First-principles data

With r2SCAN meta-GGA, we obtain for P incorporated on the Si sublattice adjacent to F incorporated on the O sublattice (PSi–FO) in quartz (silicon(IV) oxide) in P3221 a binding energy (positive if they attract) (F_O(-1) + P_Si(+1) → F_O–P_Si(0)) of 3.07 eV.
Calculations on a substitutional Te impurity adjacent to a substitutional Au impurity (TeSi–AuSi) in diamond cubic elemental silicon in Fd-3m with HSE06 hybrid DFT yield a binding energy (positive if they attract) (Au_Si(-1) + Te_Si(+2) → Au_Si–Te_Si(+1)) of 1.56 eV, a binding energy (positive if they attract) (Au_Si(-1) + Te_Si(+1) → Au_Si–Te_Si(0)) of 1.81 eV and a binding energy (positive if they attract) (Au_Si(-1) + Te_Si(0) → Au_Si–Te_Si(-1)) of 1.92 eV.
With HSE06 hybrid DFT, we obtain for a H interstitial adjacent to Al incorporated on the Hf sublattice (H(i)–Al(Hf)) in monoclinic hafnium dioxide in P21/c a binding energy (positive if they attract) (Al_Hf(0) + H_i(+1) → Al_Hf–H_i(+1)) of 0.42 eV, a binding energy (positive if they attract) (Al_Hf(-1) + H_i(+1) → Al_Hf–H_i(0)) of 0.79 eV and a binding energy (positive if they attract) (Al_Hf(-1) + H_i(-1) → Al_Hf–H_i(-2)) of 0.03 eV.
With HSE06 hybrid DFT, we obtain for Ti incorporated on the Hf sublattice adjacent to La incorporated on the Hf sublattice (TiHf–LaHf) in ordered Hf0.5Zr0.5O2 in Pc (an ordered alloy) a binding energy (positive if they attract) (Fermi level at mid-gap) of 0.26 eV, a binding energy (positive if they attract) (Fermi level at the conduction band's bottom) of -0.19 eV and a binding energy (positive if they attract) (between neutral defects) of 0.34 eV.
Calculations on Hf on Ge's site next to P on Ge's site in α-quartz GeO2 in P3121 with HSE06 hybrid DFT yield a binding energy (positive if they attract) (Hf_Ge(0) + P_Ge(+1) → Hf_Ge–P_Ge(+1)) of 0.36 eV.
Calculations on the In vacancy adjacent to Sn incorporated on the Ga sublattice (VIn–SnGa) in indium gallium zinc oxide (InGaZnO4) in P2/m (an ordered alloy) with HSE06 hybrid DFT (remark: the host may rearrange around Sn_Ga–v_In(+1); Sn_Ga–v_In can rearrange into a lower defect; the host may rearrange around v_In(0)) yield a binding energy (positive if they attract) (Sn_Ga(+1) + v_In(0) → Sn_Ga–v_In(+1)) of 0.21 eV.
Calculations on Sc incorporated on the Al sublattice adjacent to Mg incorporated on the Al sublattice (ScAl–MgAl) in wurtzite aluminium nitride with HSE06 hybrid DFT yield a binding energy (positive if they attract) (Fermi level at the valence band's top) of 0.03 eV, a binding energy (positive if they attract) (Fermi level at mid-gap) of 0.01 eV, a binding energy (positive if they attract) (Fermi level at the conduction band's bottom) of 0.01 eV and a binding energy (positive if they attract) (between neutral defects) of 0.03 eV.
Calculations on the Ga vacancy adjacent to F incorporated on the O sublattice (VGa–FO) in monoclinic gallia with HSE06 hybrid DFT (remark: the host may rearrange around v_Ga(-2); v_Ga can rearrange into a lower defect) yield a binding energy (positive if they attract) (Fermi level at mid-gap) of 2.08 eV.
Calculations on La incorporated on the Zr sublattice adjacent to La incorporated on the Zr sublattice (LaZr–LaZr) in monoclinic zirconium oxide in P21/c with HSE06 hybrid DFT (remark: the host may rearrange around La_Zr–La_Zr(+2); the host may rearrange around La_Zr(+2)) yield a binding energy (positive if they attract) (Fermi level at the host's own trapped hole's level) of 0.54 eV.